{"compound": "ZnTa2O6 (zinc tantalate)", "space_group": "C2/m, No. 12", "method": "HSE", "remark": "doubtful", "orientationally averaged effective hole mass (harmonic average) [m₀]": 1.891}
{"compound": "ZnSiP", "space_group": "C2/m, No. 12", "system": "valence-band holes", "method": "r²SCAN with spin–orbit coupling", "remark": "The undoped crystal's own electrons and holes change the coefficient by 10 μV/K or more up to 10¹⁹ per cm³ at 300 K, up to 10²⁰ at 600 K and up to 10²⁰ at 900 K, and the second set's often at heavier doping and lower temperature too. Those values, of which some even have their sign reversed, hang on the overlap, and on giving electrons and holes the same relaxation time. r2SCAN can close a real gap. HSE06 gives these bands a gap of 0.37 eV", "S at carrier concentration 1e+18 cm⁻³ and T = 300 K [μV/K]": -3, "S at carrier concentration 1e+19 cm⁻³ and T = 300 K [μV/K]": 69, "S at carrier concentration 1e+20 cm⁻³ and T = 300 K [μV/K]": 61}
{"compound": "Li19Cu2Zn3Si8", "space_group": "P-4", "system": "wavelength: 633, thickness: 10", "method": "GGA-PBEsol", "color coordinate a*": -11, "CIE b*": -18, "C*ab": 21, "solar absorptance αs (flat surface) [%]": 42, "daylight transmittance at a film thickness of 10 nm [%]": 55, "hyperbolic window width ΔE [eV]": 0.00}
{"compound": "PbS (lead(II) sulfide)", "space_group": "Cmcm, No. 63", "system": "S-site vacancy (VS)", "method": "r²SCAN+rVV10 with HSE06 band edges", "remark": "further charges may be stable", "double donor level (2+/1+) above Ev [eV]": 0.95, "double donor level (2+/1+) below Ec [eV]": 0.66, "donor level (1+/0) above Ev [eV]": 1.00, "donor ionization energy (1+/0) [eV]": 0.61}
{"compound": "ordered ZnGa0.5Al4.5", "space_group": "P4/mmm, No. 123", "method": "r²SCAN", "shear modulus [GPa]": 35.4, "E [GPa]": 93.5, "transverse contraction ratio": 0.32, "ρ [g/cm3]": 3.89, "inverse volume compressibility [GPa]": 87.7, "universal anisotropy index A^U": 0.01}
{"compound": "Ba3MgO", "space_group": "Pm-3m", "method": "r²SCAN+rVV10", "ρ [g/cm3]": 4.35}
{"compound": "Mg4In4Ga", "space_group": "I4/mmm, No. 139", "method": "r²SCAN", "cell volume per atom [Å³ per atom]": 22.4}
{"compound": "β′-gadolinium molybdate", "method": "r²SCAN", "distance to the convex hull [meV per atom]": 9, "cohesion energy [eV/atom]": 6.16, "ρ [g/cm3]": 4.53, "measured": "Gd2Mo3O12 (phase not stated): density 4.58 g/cm³ (single crystal)"}
{"compound": "K2PdBr4F2", "space_group": "C2/m", "method": "r²SCAN+rVV10", "number of 3p electrons per potassium atom in filled states": 6.0, "occupied K 3p band centre relative to the VBM [eV]": -11.97, "number of 4d electrons per palladium atom in filled states": 8.2, "occupied Pd 4d band centre relative to the VBM [eV]": -3.78, "number of 4p electrons per bromine atom in filled states": 5.4, "occupied Br 4p band centre relative to the VBM [eV]": -1.68}
{"compound": "CaSc2TiO6", "space_group": "R3, No. 146", "system": "O-site vacancy (VO), site 9b at 0.08 0.71 0.28", "method": "HSE", "remark": "further charges may be stable", "double donor level (2+/1+) above Ev [eV]": 3.59, "double donor level (2+/1+) below Ec [eV]": 1.61, "donor level (1+/0) above Ev [eV]": 4.16, "donor ionization energy (1+/0) [eV]": 1.04}
{"compound": "ZnS2O6F2", "space_group": "P-3, No. 147", "method": "HSE", "high-frequency dielectric constant": 2.28, "refractive index": 1.51, "double refraction": 0.063, "electronic zero-frequency reflectivity R(0)": 0.041, "electronic polarisability [Å³ per formula unit]": 10.1}
{"compound": "In2Al4As5Bi", "space_group": "P3m1, No. 156", "system": "-1.5% biaxial strain in the (0001) plane", "method": "r²SCAN", "cell volume per atom [Å³ per atom]": 25.5}
{"compound": "Bi14Fe12MoO42", "space_group": "C2, No. 5", "method": "HSE", "calculated minimum direct energy gap [eV]": 2.68}
{"compound": "LaO(O2)", "space_group": "Cmcm, No. 63", "method": "r²SCAN", "max. phonon frequency [cm^-1]": 1229, "phonon band center [cm^-1]": 317, "ΘD from the first moment of the phonon DOS [K]": 608, "largest frequency gap in the phonon band structure [cm^-1]": 391, "zero-point energy (ZPE) [meV per atom]": 59.0, "constant-volume specific heat capacity at 298 K [kJ/(kg K)]": 0.433}
{"compound": "Ba2CdBiSb", "space_group": "Cmc2_1, No. 36", "method": "r²SCAN shifted to the HSE06 gap with spin–orbit coupling", "refractive index for 589 nm light polarised parallel to the a-axis": 4.20, "index of refraction along b at a wavelength of 589 nm": 4.10, "refractive index at 589 nm for light polarized along c": 4.32}
{"compound": "Fd-3m TiW (100) [bcc (100)] deposited on Cmce Ba5Sb4 (001)", "method": "r²SCAN+rVV10", "shortest interatomic distance across the interface [Å]": 2.78, "interfacial dipole [eV]": 1.86}
{"compound": "BaSrAu2Bi2", "space_group": "P-3m1", "method": "r²SCAN+rVV10", "ε2 at 3 eV excluding the intraband (Drude) term": 10, "ε2 at 5 eV excluding the intraband (Drude) term": 6.4}
{"compound": "Y5Pt2Au", "space_group": "I4/mcm, No. 140", "method": "r²SCAN", "ΔEf [eV/atom]": -0.96}
{"compound": "CrTi2Te4", "space_group": "C2/m", "method": "r²SCAN", "shear modulus [GPa]": 33.1, "E [GPa]": 81.9, "transverse contraction ratio": 0.24, "ρ [g/cm3]": 6.16, "inverse volume compressibility [GPa]": 51.8, "universal anisotropy index A^U": 0.10}
{"compound": "F-43m copper(I) iodide (100) deposited on I-42d zinc tin arsenide (100), fit 3", "method": "r²SCAN+rVV10", "shortest interatomic distance across the interface [Å]": 2.30}
{"compound": "Mg3Ta6O11", "space_group": "P-3m1, No. 164", "method": "r²SCAN", "bulk elastic modulus [GPa]": 204}
{"compound": "Mg2AuZn3", "space_group": "R-3m, No. 166", "method": "r²SCAN", "bulk elastic modulus [GPa]": 90}
{"compound": "DyTmO2(OH)2", "space_group": "Pm, No. 6", "method": "r²SCAN", "effective mass of electrons along the crystallographic b axis [m₀]": 0.40, "effective electron mass along a* [m₀]": 0.49, "electron mass parallel to the c-axis [m₀]": 0.54}
{"compound": "K2Ca6Si4O15", "space_group": "P2/c, No. 13", "system": "substitutional Al on the Si site (AlSi), site 4g at 0.22 0.21 0.24", "method": "r²SCAN with HSE06 band edges", "acceptor ionization energy (0/1-) [eV]": 1.29, "acceptor level (0/1-) below Ec [eV]": 5.37}